Calculated properties

[DFT (LDA)] rock-salt AgBr [Fm-3m]: unit cell volume (Z = 4) = 174.1 Å³, volume per atom = 21.77 Å³
[r2SCAN+rVV10] triclinic AlCrGeSe₅ [P1̄]: unit cell volume = 754.2 Å³, number of atoms in the cell = 32
[MACE-MPA-0 (machine-learned potential)] rhombohedral SrCdSSe [R3m]: unit cell volume (hexagonal axes) = 309.4 Å³, number of formula units Z = 3
[DFT-r2SCAN] monoclinic VPO₅ [C2/m]: unit cell volume (56 atoms) = 802.5 Å³, volume per atom = 14.33 Å³
[DFT-r2SCAN] triclinic Rb₂Li₂SnO₄ [P1̄]: unit cell volume (Z = 2) = 293.6 Å³, volume per atom = 16.31 Å³
[vdW-DF3-opt2] hexagonal Cs₂W₃O₉(TeO₃) [P6₃]: unit cell volume (Z = 2) = 577.1 Å³
[DFT-r2SCAN] orthorhombic TiMo [Cmmm]: unit cell volume (Z = 2) = 63.24 Å³
[DFT-r2SCAN] hexagonal Mg₃Au₂Ag₃ [P6̄2m]: unit cell volume = 144.9 Å³, number of formula units Z = 1, volume per atom = 18.12 Å³
[DFT-PBEsol] Ca2WInO6 [Fm-3m]: unit cell volume = 519.3 Å³, number of formula units Z = 4
[r2SCAN+rVV10] orthorhombic InSn₂Te₃ [Immm]: unit cell volume = 371.3 Å³, number of formula units Z = 2, volume per atom = 30.94 Å³
[MACE-MPA-0 (machine-learned potential)] face-centered cubic Pd: unit cell volume = 62.08 Å³, number of atoms in the cell = 4
[SevenNet-0+D3(BJ) (machine-learned potential)] rhombohedral Sc₄Zr₂TiO₁₂ [R3̄]: unit cell volume (hexagonal axes, Z = 3) = 662.8 Å³
[DFT-r2SCAN] AlSn [P-6m2]: unit cell volume (6 atoms) = 132.9 Å³
[SevenNet-0 (machine-learned potential)] tetragonal HfSnO₄ [P4̄m2]: unit cell volume = 69.99 Å³, number of formula units Z = 1
[DFT-r2SCAN] cubic K₃Ag₃Sb₂ [I4̄3m]: unit cell volume (32 atoms) = 996.5 Å³
[DFT-r2SCAN] BaIn4Bi2 [C2/m]: unit cell volume (14 atoms) = 447.5 Å³